First-principles data

crystal; space group; method; result
MgTaCu2; Fm-3m; PET-OMAD-S (machine-learned potential); "wavenumber of the lowest-lying optical phonon at the Brillouin zone centre (negative if imaginary) 131.9 cm-1; average linear thermal expansion coefficient at 300 K 11.84 ×10⁻⁶ K⁻¹; Grüneisen γ(300 K) 1.774; Cp at 300 K 95.28 J/(mol K); entropy at 298.15 K 136.88 J/(mol K)"
V5Mo; C2/m; PBEsol+DMFT; Sommerfeld parameter γ 27.348 mJ/(mol K²)
Mn3Co4Ge; I4/mmm; DFT-r2SCAN; "energy above the convex hull 37 meV per atom; cohesive energy per atom 4.25 eV/atom; electronic density of states at the Fermi level N(EF) 0.63 per eV per atom; unrenormalized Sommerfeld coefficient γ0 11.84 mJ/(mol K²); mass per unit volume 8.55 g/cm3"
trigonal Mg2CdO3; #164; DFT-r2SCAN; entropy at 298.15 K 109.80 J/(mol K)